PrNi2In (space group Pmma) / DFT-r2SCAN / Pr 5d projected DOS at the Fermi level (states/eV per Pr atom) 0.60 / Ni 3d projected DOS at the Fermi level (states/eV per Ni atom) 0.49 / In 5s projected DOS at the Fermi level (states/eV per In atom) 0.036 / In 5p projected DOS at the Fermi level (states/eV per In atom) 0.33
Ba2Au3Ga4Ge (space group P-4m2) / DFT-r2SCAN / Ba 5d projected DOS at the Fermi level (states/eV per Ba atom) 0.60 / Au 5d projected DOS at the Fermi level (states/eV per Au atom) 0.11 / Ga 4s projected DOS at the Fermi level (states/eV per Ga atom) 0.080 / Ga 4p projected DOS at the Fermi level (states/eV per Ga atom) 0.55 / Ge 4s projected DOS at the Fermi level (states/eV per Ge atom) 0.071 / Ge 4p projected DOS at the Fermi level (states/eV per Ge atom) 0.38
In3AgY2 (space group P3m1, #156) / DFT-r2SCAN / Y 4d projected DOS at the Fermi level (states/eV per Y atom) 0.32 / Ag 4d projected DOS at the Fermi level (states/eV per Ag atom) 0.028 / In 5s projected DOS at the Fermi level (states/eV per In atom) 0.010 / In 5p projected DOS at the Fermi level (states/eV per In atom) 0.093
V3Ni12Al (space group P-6m2) / DFT-r2SCAN / V 3d projected DOS at the Fermi level (states/eV per V atom) 1.15 / Ni 3d projected DOS at the Fermi level (states/eV per Ni atom) 0.34 / Al 3p projected DOS at the Fermi level (states/eV per Al atom) 0.24
InCu3Te4 (space group P-4m2, #115) / r2SCAN+rVV10 / Cu 3d projected DOS at the Fermi level (states/eV per Cu atom) 0.32 / In 5s projected DOS at the Fermi level (states/eV per In atom) 0.029 / In 5p projected DOS at the Fermi level (states/eV per In atom) 0.052 / Te 5s projected DOS at the Fermi level (states/eV per Te atom) 0.014 / Te 5p projected DOS at the Fermi level (states/eV per Te atom) 0.57
LaB2C2 (space group I4/mcm, #140) / DFT-r2SCAN / La 5d projected DOS at the Fermi level (states/eV per La atom) 0.42 / La 4f projected DOS at the Fermi level (states/eV per La atom) 0.075 / B 2p projected DOS at the Fermi level (states/eV per B atom) 0.074 / C 2p projected DOS at the Fermi level (states/eV per C atom) 0.041
AuRh2CoLa6 (space group R3, #146) / DFT-r2SCAN / La 5d projected DOS at the Fermi level (states/eV per La atom) 0.91 / La 4f projected DOS at the Fermi level (states/eV per La atom) 0.093 / Co 3d projected DOS at the Fermi level (states/eV per Co atom) 0.42 / Rh 4d projected DOS at the Fermi level (states/eV per Rh atom) 0.20 / Au 5d projected DOS at the Fermi level (states/eV per Au atom) 0.062
Cu4SrSb2 (space group P42/mnm, #136) / DFT-r2SCAN / Sr 4d projected DOS at the Fermi level (states/eV per Sr atom) 0.19 / Cu 3d projected DOS at the Fermi level (states/eV per Cu atom) 0.10 / Sb 5s projected DOS at the Fermi level (states/eV per Sb atom) 0.052 / Sb 5p projected DOS at the Fermi level (states/eV per Sb atom) 0.33
GaCo2Ca2C (space group Immm, #71) / DFT-r2SCAN / Ca 3d projected DOS at the Fermi level (states/eV per Ca atom) 0.15 / Co 3d projected DOS at the Fermi level (states/eV per Co atom) 0.64 / Ga 4s projected DOS at the Fermi level (states/eV per Ga atom) 0.026 / Ga 4p projected DOS at the Fermi level (states/eV per Ga atom) 0.44 / C 2p projected DOS at the Fermi level (states/eV per C atom) 0.25
In2Pd (space group I4/mcm, #140) / DFT-r2SCAN / Pd 4d projected DOS at the Fermi level (states/eV per Pd atom) 0.19 / In 5s projected DOS at the Fermi level (states/eV per In atom) 0.10 / In 5p projected DOS at the Fermi level (states/eV per In atom) 0.35
Ga8In3Ca3 (space group Immm, #71) / DFT-r2SCAN / Ca 3d projected DOS at the Fermi level (states/eV per Ca atom) 0.27 / In 5s projected DOS at the Fermi level (states/eV per In atom) 0.11 / In 5p projected DOS at the Fermi level (states/eV per In atom) 0.24 / Ga 4s projected DOS at the Fermi level (states/eV per Ga atom) 0.055 / Ga 4p projected DOS at the Fermi level (states/eV per Ga atom) 0.22
AuNi4Yb (space group F-43m, #216) / DFT-r2SCAN / Yb 5d projected DOS at the Fermi level (states/eV per Yb atom) 0.48 / Yb 4f projected DOS at the Fermi level (states/eV per Yb atom) 4.00 / Ni 3d projected DOS at the Fermi level (states/eV per Ni atom) 1.07 / Au 5d projected DOS at the Fermi level (states/eV per Au atom) 0.10
Mg2ScTa3N6 (space group C2/m) / DFT-r2SCAN / Sc 3d projected DOS at the Fermi level (states/eV per Sc atom) 0.31 / Ta 5d projected DOS at the Fermi level (states/eV per Ta atom) 0.78 / N 2p projected DOS at the Fermi level (states/eV per N atom) 0.14
AlMgScY (space group F-43m, #216) / DFT-r2SCAN / Y 4d projected DOS at the Fermi level (states/eV per Y atom) 0.87 / Sc 3d projected DOS at the Fermi level (states/eV per Sc atom) 1.08 / Al 3p projected DOS at the Fermi level (states/eV per Al atom) 0.072
InAgBa4 (space group P4/mmm, #123) / DFT-r2SCAN / Ba 5d projected DOS at the Fermi level (states/eV per Ba atom) 0.73 / Ag 4d projected DOS at the Fermi level (states/eV per Ag atom) 0.028 / In 5s projected DOS at the Fermi level (states/eV per In atom) 0.035 / In 5p projected DOS at the Fermi level (states/eV per In atom) 0.72
Sr5Nb5O17 (space group Pnnm) / DFT-r2SCAN / Sr 4d projected DOS at the Fermi level (states/eV per Sr atom) 0.019 / Nb 4d projected DOS at the Fermi level (states/eV per Nb atom) 0.62 / O 2p projected DOS at the Fermi level (states/eV per O atom) 0.034